Calculated properties

We ran r²SCAN+rVV10 on NH₄CH₂NS₂ [Pca2₁] and found that its 3p-projected electron count per S site in the occupied bands is 4.5 and its centroid of the occupied S 3p PDOS (E_VBM = 0) is -1.67 eV.

We ran DFT-r2SCAN on Y₂Ti₃B₂ [P2₁/c] and found that its heat of formation is -0.5 eV atom⁻¹.

When ZrAuIn (11-20) [P6₃mc] (d_slab = 9.1 Å) is calculated with DFT-r2SCAN, the N(E) within ~0.2 eV of E_F is 0.823 states/eV per atom.

We ran HSE06+SOC on mobile holes (h⁺) in PdSO₄ [C2/c] (remark: The holes are so heavy that they may hop rather than move in bands, which the calculation assumes) and found that its thermopower S with 1e+18 carriers/cm³ at 900 K is 832 uV/K, its thermopower S with 1e+19 carriers/cm³ at 900 K is 634 uV/K, its thermopower S with 1e+20 carriers/cm³ at 900 K is 435 uV/K and its thermopower S with 1e+21 carriers/cm³ at 900 K is 235 uV/K.

We ran r²SCAN shifted to the HSE06 gap on SrTe₃O₈ [P4₂/m] and found that its optical absorption edge at 1 μm⁻¹ (direct transitions only) is 3.90 eV, its theoretical absorption onset energy minus bandgap is 0.18 eV, its optical absorption edge at 10 μm⁻¹ (direct transitions only) is 4.11 eV, its absorption coefficient at 589 nm from direct transitions is 0.00 per μm and its ideal solar cell efficiency for a 0.5 μm thick absorber with direct absorption only is 0.1 %.

When Nb₂V₃Mo₂ (0001) [R-3m] (d_slab = 18.7 Å) is calculated with SOGGA (remark: doubtful: it includes the strain energy of another functional's geometry), the surface formation energy is 3.2 J/m^2.

We ran DFT-r2SCAN on Sm₄Fe₃B₆ [C2/m] and found that its net magnetisation without the 4f contribution is 0.00 μB per formula unit.

When MoSi4C5 [P3m1] is calculated with DFT-HSE06, the average volume per atom is 11 Å³ per atom.